First-principles data

## B2SbAs [P3m1]
r²SCAN results
cell volume (Z = 1): 63.69 Å³
volume per atom: 15.92 Å³

## tetragonal AgSbF$_{4}$ [P4/mmm]
PBEsol+D3(BJ) results
cell volume: 84.54 Å³
number of formula units Z: 1

## orthorhombic GaY$_{3}$O [Cmcm]
r2SCAN+rVV10 results
volume of the conventional unit cell (Z = 4): 417.2 Å³

## tetragonal InNbPd$_{2}$ [P4/mmm]
r²SCAN results
conventional cell volume: 67.08 Å³
number of atoms in the cell: 4

## tetragonal barium tungstate
WC results
unit cell volume (24 atoms): 397.2 Å³
volume per atom: 16.55 Å³

## cubic Ir$_{6}$TiHf [Fm$\bar{3}$m]
r2SCAN+rVV10 results
unit cell volume: 472.7 Å³
number of formula units Z: 4

## Tm2Ni4InAl [Pmm2]
GGA-PBEsol results
cell volume V (8 atoms): 129.0 Å³
volume per atom: 16.13 Å³

## Al2Se3 [I41md]
SevenNet-l3i5 (machine-learned potential) results
cell volume V: 574.9 Å³
number of formula units Z: 4
volume per atom: 28.75 Å³

## hexagonal PtSrSb [P$\bar{6}$m2]
r²SCAN results
cell volume (Z = 1): 80.72 Å³
volume per atom: 26.91 Å³

## Cs2PoF6 [Fm-3m]
r2SCAN+rVV10 results
unit cell volume (Z = 4): 781.6 Å³

## rhombohedral CuLiBaSi [R3m]
r²SCAN results
volume of the conventional unit cell (hexagonal axes, Z = 3): 266.3 Å³

## hexagonal lead iodide [P6$_{3}$mc]
PET-MAD-S 1.6+D3(BJ) (machine-learned potential) results
volume of the conventional unit cell (12 atoms): 512.1 Å³

## WMoO4 [R3m]
r2SCAN+rVV10 results
cell volume V (hexagonal axes): 202.0 Å³
number of formula units Z: 3

## HfNiP [P-6m2]
MS-B86bl results
unit cell volume (3 atoms): 42.73 Å³
volume per atom: 14.24 Å³

## tetragonal ZnNiCaP$_{2}$ [I$\bar{4}$m2]
PET-OMat-S (machine-learned potential) results
volume of the conventional unit cell (10 atoms): 159.1 Å³

## tetragonal BiNi$_{2}$Sc$_{5}$ [I4/mcm]
r²SCAN results
volume of the unit cell (Z = 4): 662.4 Å³

## GaNaTe₂ [I4/mcm, #140]
r2SCAN+rVV10 results
unit cell volume (Z = 4): 453.1 Å³

## orthorhombic Ga$_{3}$BP$_{4}$ [Pmm2]
r²SCAN results
cell volume (Z = 1): 142.7 Å³
volume per atom: 17.84 Å³

## dolomite CaMg(CO3)2 [R-3]
AM05 results
volume of the conventional unit cell (hexagonal axes, Z = 3): 323.4 Å³

## CsCuPSe3 [P21/c]
r²SCAN results
unit cell volume: 699.4 Å³
number of formula units Z: 4

## rhombohedral Al$_{2}$NP [R3m]
PET-MAD-S 1.6+D3(BJ) (machine-learned potential) results
unit cell volume (hexagonal axes): 176.4 Å³
number of atoms in the cell: 12

## Nb [Im-3m]
CHGNet 0.3.0 (machine-learned potential) results
volume of the unit cell (2 atoms): 36.93 Å³
volume per atom: 18.47 Å³

## B2NP [Cm]
GFN1-xTB (tight binding) results
volume of the unit cell (8 atoms): 78.59 Å³
volume per atom: 9.824 Å³

## monoclinic MnRh$_{3}$As$_{4}$ [Pm]
GGA-PBEsol results
unit cell volume: 118.1 Å³
number of formula units Z: 1
volume per atom: 14.76 Å³

## trigonal Al$_{5}$ScN$_{6}$ [P31m]
r2SCAN-L results
unit cell volume: 131.4 Å³
number of atoms in the cell: 12
volume per atom: 10.95 Å³

## tetragonal Ba$_{2}$BrCl$_{3}$ [P$\bar{4}$m2]
r2SCAN+rVV10 results
volume of the unit cell: 201.7 Å³
number of formula units Z: 1

## orthorhombic CoIn$_{3}$Au$_{2}$Ni$_{10}$ [Pmmm]
GGA-PBEsol results
unit-cell volume (Z = 1): 206.7 Å³
volume per atom: 12.92 Å³

## TlIn4I5 [Immm]
r²SCAN results
unit-cell volume: 854.4 Å³
number of formula units Z: 2
volume per atom: 42.72 Å³

## orthorhombic GaIn$_{2}$BSb$_{2}$P$_{2}$ [Pmm2]
LDA results
volume of the conventional unit cell (Z = 1): 187.1 Å³
volume per atom: 23.39 Å³

## orthorhombic Sc$_{2}$PAsO$_{8}$ [Cmmm]
r²SCAN results
conventional cell volume: 241.7 Å³
number of atoms in the cell: 24

## TiGe2O6 [C2/c]
r2SCAN+rVV10 results
unit-cell volume: 457.2 Å³
number of atoms in the cell: 36

## cubic ScBiBa$_{2}$O$_{6}$ [Fm$\bar{3}$m]
HSE results
unit cell volume: 583.2 Å³
number of atoms in the cell: 40